Simulation summary

## cubic K$_3$SbTe$_3$ (space group P2$_1$3)
r2SCAN, of the electrons alone results
refractive index anisotropy (Δn): 0.000
refractive index: 2.197